DFT results

r2SCAN shifted to the HSE06 gap run on CaPbCdO2Cl2 (space group Cm) finished: refractive index at long wavelengths = 1.97, electronic permittivity = 3.89, refractive index at 589 nm = 2.03, birefringence at long wavelengths = 0.054, birefringence at 589 nm = 0.058, Abbe number = 24
r2SCAN+U run on Li4CrNbW2O12 (space group P1) finished: net moment = 0.0 μB per atom
r2SCAN+rVV10 run on Pm-3m MgPd(100) on P43212 Y2Ge2O7(001) finished: shortest distance across = 1.98 Å
r2SCAN+rVV10 run on Tl4TmBi3S8 (space group R-3m) finished: distance to the next valence band = 0.29 eV
r²SCAN run on Ti4GeN2S (space group P-6m2) finished: states at the Fermi level per eV per atom of its element (Ti 3d) = 0.96, states at the Fermi level per eV per atom of its element (Ge 4s) = 0.020, states at the Fermi level per eV per atom of its element (Ge 4p) = 0.28, states at the Fermi level per eV per atom of its element (N 2p) = 0.059, states at the Fermi level per eV per atom of its element (S 3p) = 0.084
r2SCAN+U run on Ni2TiO4 (space group Cmmm) finished: energy of formation = -2.0 eV per atom
r²SCAN run on V4Ni5Rh4 (space group I4/m) finished: interband ε2 (3 eV) = 24, interband ε2 (5 eV) = 7.8
HSE06 run on Co5Pd (space group P-3m1) (remark: doubtful: the run may have ended in a false, metastable or unconverged electronic or spin state; without LO-TO splitting) finished: top optical phonon = 286 cm⁻¹